Computed values

Within r2SCAN+rVV10, CsCeGaSe4 (#11) is found to have a conventional cell volume of 421.7 Å³ and a number of formula units Z of 2.
CoGaTaS5 (P3m1) was studied in r2SCAN+rVV10, where its conventional cell volume (8 atoms) equals 147.1 Å³.
AuCu3-type LuPt3 was studied in PBE+D3, where its unit cell volume equals 65.76 Å³ and its number of formula units Z equals 1.
BaSrTiNbO6 (#47) was studied in PBE, where its cell volume V (Z = 1) equals 132.1 Å³.
HfSSe (#11) was studied in SevenNet-l3i5+D3(BJ) (machine-learned potential), where its cell volume V (6 atoms) equals 138.6 Å³.
Within r2SCAN, cubic titanium(III) fluoride is found to have a unit cell volume of 59.84 Å³ and a number of formula units Z of 1.
Within LDA, HfSi3C2Ge2 (#8) is found to have a unit cell volume (Z = 2) of 229.2 Å³.
Within PBE, Mo (Im-3m) is found to have a cell volume of 31.54 Å³ and a number of atoms in the cell of 2.
Within r2SCAN, SrCu2Si2 (#139) is found to have a unit cell volume (Z = 2) of 172.4 Å³.
Within r2SCAN+U, Fe12Sb2O21 (#13) is found to have a unit cell volume (Z = 2) of 772.8 Å³ and a volume per atom of 11.04 Å³.
Within HSE06, CsK2Cu3C6 (#12) is found to have a conventional cell volume (24 atoms) of 607.9 Å³ and a volume per atom of 25.33 Å³.
LaAgInGa2 (#44) was studied in r2SCAN+SOC, where its volume of the conventional unit cell equals 222.1 Å³ and its number of atoms in the cell equals 10.
In2AlNAs2 (#164) was studied in PET-OMAD-S (machine-learned potential), where its cell volume equals 105.6 Å³, its number of formula units Z equals 1 and its volume per atom equals 17.60 Å³.
Within HSE06, Zr2ZnAl3 (#166) is found to have a cell volume (hexagonal axes, 18 atoms) of 312.0 Å³ and a volume per atom of 17.33 Å³.
CoPtNi (#156) was studied in PBEsol, where its cell volume equals 36.82 Å³ and its number of atoms in the cell equals 3.
titanium tetrafluoride (TiF4) (#113) was studied in r2SCAN+U+rVV10, where its cell volume (Z = 2) equals 122.2 Å³.